DFT results

## aluminum contact to indium arsenide (110)
r²SCAN results
interface energy: 0.65 J/m²

## B6NP5 in P3m1
PET-MAD-S 1.6 (machine-learned potential) results
lowest optical phonon at the zone centre (negative if imaginary): 132.9 cm⁻¹

## Bi4MgTe7 in P-3m1
r2SCAN+rVV10 results
hole mass (in the ab plane): 0.29 m_e
hole mass (along c): 0.75 m_e

## CrMn₂SbN in #123
r²SCAN results
volume: 14.5 Å³/atom

## HgCdS₂ in #33, electrons in the conduction band
HSE06 + spin-orbit coupling results
Seebeck coefficient at 300 K (doping 1e+18 per cm³): -232 μV/K
Seebeck coefficient at 300 K (doping 1e+19 per cm³): -81 μV/K
Seebeck coefficient at 300 K (doping 1e+20 per cm³): -23 μV/K

## Gd2UO6 in Immm
r²SCAN results
net magnetic moment: 0.00 μB/atom

## Ti₂GaN in #194
r2SCANh results
volume: 12.8 Å³/atom

## YSc5N6 in C2/m
r²SCAN results
static dielectric constant: 63.5